CuCo$_{5}$Se$_{8}$ (F$\bar{4}$3m); GGA-PBEsol; cell volume V (Z = 4) 933.5 Å³
LaFeGa5 (P4/mmm); r2SCAN+rVV10 (remark: not the ground state; doubtful); unit cell volume 128.8 Å³; number of formula units Z 1
FrLiWO$_{4}$ (I$\bar{4}$); r2SCAN+U; cell volume V (Z = 2) 299.3 Å³
HgCd3S3Te (R3m); r²SCAN; volume of the conventional unit cell (hexagonal axes) 667.5 Å³; number of formula units Z 3
HfMo$_{2}$ (Fd$\bar{3}$m); r²SCAN; unit-cell volume (24 atoms) 430.6 Å³
CuSn$_{12}$Si$_{16}$P$_{3}$ (P1); r²SCAN; unit cell volume 788.8 Å³; number of formula units Z 1; volume per atom 24.65 Å³
ordered Si$_{2.5}$Ge$_{0.5}$C$_{2}$ (P3m1); rev-vdW-DF2; conventional cell volume (10 atoms) 125.8 Å³
Pd$_{7}$PbAs$_{2}$ (Fmmm); MACE-MPA-0 (machine-learned potential); cell volume (Z = 4) 691.6 Å³